When Cs2CaMgP2 in P-4m2 is calculated with DFT-PBEsol, the unit-cell volume is 183.4 Å³ and the number of formula units Z is 1. When Ag3AuAl4S2Te6 in P1 is calculated with DFT-PBEsol, the unit-cell volume (16 atoms) is 435.0 Å³. When Ba2LaBiO6 in I4/m is calculated with DFT-HSE06, the unit-cell volume is 337.4 Å³ and the number of formula units Z is 2. When Tl2Cu2HfSe4 in C2/m is calculated with DFT-PBEsol, the unit-cell volume is 402.9 Å³ and the number of formula units Z is 2. When Cd3ZnS4 in R-3m is calculated with SevenNet-l3i5 (machine-learned potential), the unit-cell volume (hexagonal axes) is 474.5 Å³ and the number of formula units Z is 3. When Co3Ag2Cu2 in I4mm is calculated with DFT-r2SCAN, the unit-cell volume is 182.5 Å³, the number of formula units Z is 2 and the volume per atom is 13.04 Å³. When ScBN2 in P-3m1 is calculated with rev-vdW-DF2, the unit-cell volume (Z = 2) is 79.19 Å³. When HfZr3O in Pm-3m is calculated with DFT-r2SCAN, the unit-cell volume (5 atoms) is 93.31 Å³. We ran DFT-PBEsol on NaInO2 in R-3m and found that its unit-cell volume (hexagonal axes, Z = 3) is 149.1 Å³. We ran DFT (LDA) on 1T-HfTe2 and found that its unit-cell volume is 82.23 Å³, its number of atoms in the cell is 3 and its volume per atom is 27.41 Å³. We ran vdW-DF-cx on Y2Sb in P4/nmm and found that its unit-cell volume is 165.0 Å³ and its number of formula units Z is 2. When NbO2 in Pa-3 is calculated with SOGGA11, the unit-cell volume is 127.0 Å³ and the number of formula units Z is 4. We ran BEEF-vdW on PSe2S3F in P1 (remark: doubtful: it relaxed to a cell whose proportions differ from the given one's by over 8%) and found that its unit-cell volume (Z = 1) is 201.1 Å³. We ran EAM (force field) on Ti3Al5 in Pmmm and found that its unit-cell volume is 137.8 Å³ and its number of formula units Z is 1. We ran rVV10 on SiCl3 in R-3 and found that its unit-cell volume (hexagonal axes, 24 atoms) is 672.3 Å³. We ran DFT-PBEsol on Na2GeN2 in C2/m and found that its unit-cell volume is 161.8 Å³, its number of formula units Z is 2 and its volume per atom is 16.18 Å³.